First-principles data

compound	symmetry	method	V/N [Å3/atom]
GaLaBa<sub>2</sub>Se<sub>5</sub>	P-1	r²SCAN+rVV10	30
TaRuBa<sub>2</sub>O<sub>6</sub>	Fm-3m	r²SCAN	13
HfGaF<sub>7</sub>	Pmna	r²SCAN+rVV10	12
AgPb2Nb3O10	I41/amd	r²SCAN	14